Computed values

RhCaSr$_{2}$ [Cmcm, #63] / r2SCAN+rVV10 / lightness (L*) 77 / a* coordinate in CIELAB color space 1 / CIELAB b* 2 / CIE 1976 a,b chroma 3
In$_{2}$IrLa$_{3}$ [Cmmm, #65] / r²SCAN / lightness (L*) 80 / a* coordinate in CIELAB color space 2 / CIELAB b* 4 / CIE 1976 a,b chroma 5